formula & symmetry & method & remark & result \\
\hline
pyrite-type lead(IV) oxide & #205 & LAK & - & unit cell volume (Z = 4) 160.8 Å³; volume per atom 13.40 Å³ \\
Au2ZnO4 & #88 & r2SCAN & - & unit cell volume 336.1 Å³; number of atoms in the cell 28 \\
GaAl3Sb3As & #25 & r2SCAN & - & unit cell volume 221.2 Å³; number of formula units Z 1; volume per atom 27.65 Å³ \\
NbRhP & Pnma & r2SCAN & - & unit cell volume (Z = 4) 170.2 Å³; volume per atom 14.18 Å³ \\
molybdenum(IV) telluride & #187 & r2SCAN+rVV10 & - & unit cell volume (Z = 1) 84.84 Å³ \\
V4NbB4 & I4/m & r2SCAN+SOC & - & unit cell volume (18 atoms) 200.1 Å³; volume per atom 11.12 Å³ \\
Zr3TaRu4 & #166 & r2SCAN & - & unit cell volume (hexagonal axes, Z = 3) 404.4 Å³ \\
LuTaSe4 & #13 & PET-OMat-S (machine-learned potential) & - & unit cell volume (12 atoms) 297.9 Å³ \\
rubidium hexafluoronickelate(IV) & #225 & r2SCAN & - & unit cell volume (Z = 4) 594.0 Å³ \\
triclinic copper(II) tungstate & #2 & BEEF-vdW & - & unit cell volume (12 atoms) 145.6 Å³ \\
CdZn2SSe2 & #8 & PET-OMat-S (machine-learned potential) & - & unit cell volume (12 atoms) 291.5 Å³ \\
Ba2Mn2P3H & #63 & r2SCAN & - & unit cell volume 748.5 Å³; number of formula units Z 4 \\
silver(I) carbonate & #11 & PBEsol & - & unit cell volume (12 atoms) 148.2 Å³ \\
LiSiBO4 & #82 & r2SCAN & - & unit cell volume (14 atoms) 131.2 Å³ \\
Mn3ZnN & Pm-3m & PBE & - & unit cell volume (Z = 1) 56.20 Å³; volume per atom 11.24 Å³ \\
β-tin elemental silicon & - & rSCAN & - & unit cell volume 60.89 Å³; number of atoms in the cell 4 \\
VPt8 & #139 & r2SCAN & - & unit cell volume 269.6 Å³; number of formula units Z 2 \\
PdCuAl3 & P3m1 & r2SCAN & - & unit cell volume (Z = 1) 76.45 Å³ \\
gallium(III) nitride & #187 & vdW-DF2 & doubtful: it relaxed to a cell whose proportions differ from the given one's by over 8% & unit cell volume (4 atoms) 65.97 Å³ \\
β-YDS & #12 & PET-OMat-S (machine-learned potential) & - & unit cell volume 293.2 Å³; number of atoms in the cell 22 \\
rock-salt cadmium(II) sulfide & #225 & AFQMC & - & unit cell volume (8 atoms) 159.0 Å³ \\
Bi2Sb2S3Se3 & #8 & rev-vdW-DF2 & - & unit cell volume 531.7 Å³; number of formula units Z 2 \\
Sc5C3N & #186 & PBEsol & - & unit cell volume (18 atoms) 273.0 Å³; volume per atom 15.17 Å³ \\
Zr2CrFe3 & #38 & PBE & - & unit cell volume 348.0 Å³; number of atoms in the cell 24 \\
ScSiH & #63 & r2SCAN & - & unit cell volume (12 atoms) 149.6 Å³ \\
Mg2Nb2O7 & C2/m & HSE06 & - & unit cell volume (22 atoms) 296.4 Å³; volume per atom 13.47 Å³ \\
ScAlGe & Cmcm & r2SCAN & - & unit cell volume 214.4 Å³; number of formula units Z 4 \\
LaNi4Sn2 & #140 & PBE & - & unit cell volume (Z = 4) 481.0 Å³ \\
Tl3VBr5 & #193 & r2SCAN+U & - & unit cell volume 553.3 Å³; number of atoms in the cell 18 \\
ZrPdNiSn & #216 & r2SCAN & - & unit cell volume (16 atoms) 267.8 Å³ \\
Ti3WAl2 & #123 & PBEsol & - & unit cell volume (Z = 1) 94.81 Å³; volume per atom 15.80 Å³ \\
AuGa2 & #225 & PBEsol & - & unit cell volume 225.0 Å³; number of atoms in the cell 12 \\